According to DFT-r2SCAN, Sn$_{2}$GaSr$_{3}$ (Pnma, orthorhombic) has an average net Bader charge per Sr atom of 1.32 e, an average net Bader charge per Ga atom of -0.82 e and an average net Bader charge per Sn atom of -1.58 e.
According to DFT-r2SCAN, Ga$_{8}$Pd$_{4}$Ca (I4/mmm, tetragonal) has an average net Bader charge per Ca atom of 1.39 e, an average net Bader charge per Pd atom of -0.71 e and an average net Bader charge per Ga atom of 0.18 e.
According to DFT-r2SCAN, Al$_{20}$V$_{2}$La (Fd-3m, cubic) has an average net Bader charge per La atom of 1.07 e, an average net Bader charge per V atom of -0.30 e and an average net Bader charge per Al atom of -0.02 e.
At the DFT-r2SCAN level, Pb$_{2}$CdHgCa$_{4}$ (R-3m, rhombohedral) shows an average net Bader charge per Ca atom of 1.34 e, an average net Bader charge per Hg atom of -1.08 e, an average net Bader charge per Cd atom of -0.85 e and an average net Bader charge per Pb atom of -1.72 e.
At the DFT-r2SCAN level, matlockite-type PmOCl shows an average net Bader charge per Pm atom of 2.18 e, an average net Bader charge per O atom of -1.38 e and an average net Bader charge per Cl atom of -0.80 e.
According to r²SCAN+U+rVV10, Cu(NH$_{3}$)$_{2}$CO$_{3}$ (P2$_{1}$/c, monoclinic) has an average net Bader charge per Cu atom of 1.12 e, an average net Bader charge per C atom of 2.34 e, an average net Bader charge per O atom of -1.26 e, an average net Bader charge per N atom of -1.18 e and an average net Bader charge per H atom of 0.45 e.
According to DFT-r2SCAN, La4AgZn3 (P4/mmm) has an average net Bader charge per La atom of 1.16 e, an average net Bader charge per Ag atom of -1.23 e and an average net Bader charge per Zn atom of -1.13 e.
According to r²SCAN+U, Fe$_{7}$CoSr$_{7}$BaO$_{24}$ (R3m, rhombohedral) has an average net Bader charge per Ba atom of 1.57 e, an average net Bader charge per Sr atom of 1.64 e, an average net Bader charge per Co atom of 1.76 e, an average net Bader charge per Fe atom of 1.96 e and an average net Bader charge per O atom of -1.19 e.
At the DFT-r2SCAN level, PaErN$_{2}$Se (I4mm, tetragonal) shows an average net Bader charge per Er atom of 1.97 e, an average net Bader charge per Pa atom of 2.50 e, an average net Bader charge per N atom of -1.59 e and an average net Bader charge per Se atom of -1.28 e.
According to r²SCAN+rVV10, Cd$_{2}$TlCs$_{2}$Br$_{7}$ (I4/mmm, tetragonal) has an average net Bader charge per Cs atom of 0.85 e, an average net Bader charge per Tl atom of 0.78 e, an average net Bader charge per Cd atom of 1.09 e and an average net Bader charge per Br atom of -0.67 e.
According to r²SCAN+rVV10, ZnCuAgGeTe$_{4}$ (I-4, tetragonal) has an average net Bader charge per Ag atom of 0.09 e, an average net Bader charge per Cu atom of 0.21 e, an average net Bader charge per Zn atom of 0.58 e, an average net Bader charge per Ge atom of 0.45 e and an average net Bader charge per Te atom of -0.33 e.
According to r²SCAN+rVV10, Sc$_{2}$SrSe$_{4}$ (P2/m, monoclinic) has an average net Bader charge per Sr atom of 1.51 e, an average net Bader charge per Sc atom of 1.81 e and an average net Bader charge per Se atom of -1.28 e.
According to DFT-r2SCAN, Hf$_{3}$Y$_{5}$N$_{8}$ (R-3m, rhombohedral) has an average net Bader charge per Y atom of 1.84 e, an average net Bader charge per Hf atom of 2.22 e and an average net Bader charge per N atom of -1.98 e.
At the r²SCAN+rVV10 level, GaGeBr (Cmcm, orthorhombic) shows an average net Bader charge per Ga atom of 0.72 e, an average net Bader charge per Ge atom of -0.20 e and an average net Bader charge per Br atom of -0.52 e.
At the r²SCAN+rVV10 level, KLiSe2 (I-42d) shows an average net Bader charge per K atom of 0.83 e, an average net Bader charge per Li atom of 0.87 e and an average net Bader charge per Se atom of -0.85 e.
At the DFT-r2SCAN level, TiTaNi3 (C2/m) shows an average net Bader charge per Ti atom of 1.43 e, an average net Bader charge per Ta atom of 1.11 e and an average net Bader charge per Ni atom of -0.85 e.
According to r²SCAN+U, Sr2Ca2CoFe3O12 (Pm) has an average net Bader charge per Sr atom of 1.62 e, an average net Bader charge per Ca atom of 1.63 e, an average net Bader charge per Co atom of 1.77 e, an average net Bader charge per Fe atom of 1.97 e and an average net Bader charge per O atom of -1.18 e.
According to r²SCAN+rVV10, InCdCsTe$_{3}$ (C2/c, monoclinic) has an average net Bader charge per Cs atom of 0.80 e, an average net Bader charge per Cd atom of 0.59 e, an average net Bader charge per In atom of 0.84 e and an average net Bader charge per Te atom of -0.74 e.
At the r²SCAN+rVV10 level, SnPu$_{3}$K$_{3}$S$_{8}$ (R-3m, rhombohedral) shows an average net Bader charge per K atom of 0.82 e, an average net Bader charge per Pu atom of 1.85 e, an average net Bader charge per Sn atom of 1.55 e and an average net Bader charge per S atom of -1.19 e.
According to DFT-r2SCAN, AgP$_{4}$N$_{7}$ (Pmn2$_{1}$, orthorhombic) has an average net Bader charge per Ag atom of 0.70 e, an average net Bader charge per P atom of 3.63 e and an average net Bader charge per N atom of -2.18 e.
According to DFT-r2SCAN, Y2FeIn (P4/mmm) has an average net Bader charge per Y atom of 1.41 e, an average net Bader charge per Fe atom of -1.48 e and an average net Bader charge per In atom of -1.34 e.
According to DFT-r2SCAN, Al$_{8}$Y$_{3}$La (P3m1, trigonal) has an average net Bader charge per La atom of 1.01 e, an average net Bader charge per Y atom of 1.40 e and an average net Bader charge per Al atom of -0.65 e.
According to r²SCAN+rVV10, TcNaRbCl$_{6}$ (P-31c, trigonal) has an average net Bader charge per Rb atom of 0.89 e, an average net Bader charge per Na atom of 0.88 e, an average net Bader charge per Tc atom of 1.75 e and an average net Bader charge per Cl atom of -0.59 e.
At the DFT-r2SCAN level, Gd$_{2}$VO$_{8}$As (I-4m2, tetragonal) shows an average net Bader charge per Gd atom of 2.27 e, an average net Bader charge per V atom of 2.27 e, an average net Bader charge per As atom of 2.84 e and an average net Bader charge per O atom of -1.21 e.
According to r²SCAN+U+rVV10, Cu$_{2}$AgBr$_{6}$ (C2/c, monoclinic) has an average net Bader charge per Ag atom of 0.68 e, an average net Bader charge per Cu atom of 0.68 e and an average net Bader charge per Br atom of -0.34 e.
According to DFT-r2SCAN, NiBaS$_{2}$ (Cmcm, orthorhombic) has an average net Bader charge per Ba atom of 1.50 e, an average net Bader charge per Ni atom of 0.51 e and an average net Bader charge per S atom of -1.00 e.
At the DFT-r2SCAN level, NbTaSi$_{2}$Sb$_{2}$ (P4mm, tetragonal) shows an average net Bader charge per Ta atom of 0.97 e, an average net Bader charge per Nb atom of 0.91 e, an average net Bader charge per Si atom of -0.42 e and an average net Bader charge per Sb atom of -0.52 e.
At the DFT-r2SCAN level, PdMgSm (P-62m, hexagonal) shows an average net Bader charge per Sm atom of 1.34 e, an average net Bader charge per Mg atom of 1.30 e and an average net Bader charge per Pd atom of -2.64 e.
According to DFT-r2SCAN, Al$_{4}$ZnBa$_{2}$Ge$_{3}$ (P-4m2, tetragonal) has an average net Bader charge per Ba atom of 1.20 e, an average net Bader charge per Zn atom of -0.85 e, an average net Bader charge per Al atom of 1.03 e and an average net Bader charge per Ge atom of -1.88 e.
According to r²SCAN+rVV10, PuFeRbS$_{3}$ (P2$_{1}$/m, monoclinic) has an average net Bader charge per Rb atom of 0.83 e, an average net Bader charge per Fe atom of 0.91 e, an average net Bader charge per Pu atom of 1.82 e and an average net Bader charge per S atom of -1.19 e.
According to DFT-r2SCAN, CrB-type NiPr has an average net Bader charge per Pr atom of 1.18 e and an average net Bader charge per Ni atom of -1.18 e.
According to DFT-r2SCAN, half-Heusler IrMnSb has an average net Bader charge per Mn atom of 0.91 e, an average net Bader charge per Ir atom of -1.33 e and an average net Bader charge per Sb atom of 0.42 e.